First-principles data

We ran r2SCAN+rVV10 on tetragonal NbVW in I4mm, No. 107 and found that its unit cell volume is 93.29 Å³ and its number of formula units Z is 2.

When orthorhombic Ho3Co3Hg in Cmcm, No. 63 is calculated with GGA-PBE, the unit cell volume (28 atoms) is 546.0 Å³.

We ran rigid-ion Morse (force field) on B8 barium oxide and found that its unit cell volume (4 atoms) is 83.54 Å³ and its volume per atom is 20.89 Å³.

We ran r2SCAN meta-GGA on hexagonal ErFe6Sn4Ge2 in P6/mmm, No. 191 and found that its unit cell volume (Z = 1) is 212.6 Å³.

We ran GGA-PBE on Li2AgF4 in Cmmm and found that its unit cell volume is 177.2 Å³ and its number of formula units Z is 2.

We ran PET-MAD-S 1.6 (machine-learned potential) on hexagonal copper(II) sulfide (CuS) in P6_3/mmc, No. 194 and found that its unit cell volume is 58.25 Å³ and its number of formula units Z is 2.

When triclinic Ag4Zn2Si2S7O in P1, No. 1 is calculated with r2SCAN meta-GGA, the unit cell volume (16 atoms) is 321.7 Å³.

When tetragonal ScPb2SbO6 in P4/mmm, No. 123 is calculated with GGA-PBEsol, the unit cell volume is 133.1 Å³ and the number of atoms in the cell is 10.

We ran r2SCAN meta-GGA on CrB-type YGe and found that its unit cell volume is 181.9 Å³ and its number of formula units Z is 4.

When hexagonal W3Ta2C5 in P-6m2, No. 187 is calculated with HSE06 hybrid DFT, the unit cell volume is 106.9 Å³ and the number of formula units Z is 1.

When 3R-molybdenum diselenide in R3m, No. 160 is calculated with DFT-LDA, the unit cell volume (hexagonal axes) is 176.7 Å³ and the number of atoms in the cell is 9.

When cubic SrTiIrIn in F-43m, No. 216 is calculated with GGA-PBEsol, the unit cell volume (16 atoms) is 306.1 Å³.

When monoclinic Li2Ba2ZrS5 in C2/m, No. 12 is calculated with BEEF-vdW, the unit cell volume is 474.9 Å³ and the number of formula units Z is 2.

We ran GGA-PBE on Ni2GeSi in Pmc21 and found that its unit cell volume is 104.3 Å³, its number of atoms in the cell is 8 and its volume per atom is 13.04 Å³.

When rhombohedral HgMg4Se2Te3 in R3m, No. 160 is calculated with MACE-MPA-0+D3(BJ) (machine-learned potential), the unit cell volume (hexagonal axes) is 921.1 Å³ and the number of formula units Z is 3.

We ran r2SCAN meta-GGA on hexagonal Ti4ZnInN2 in P-6m2, No. 187 and found that its unit cell volume is 109.2 Å³ and its number of atoms in the cell is 8.